Computed values

Q: What does the RPA on parting layers (on PBEsol's orbitals, with r2SCAN+rVV10's spacing and relaxation) give for thorium nitride iodide (space group P4/nmm)?
A: The ACFDT-RPA exfoliation energy E_exf is 12.2 meV Å⁻².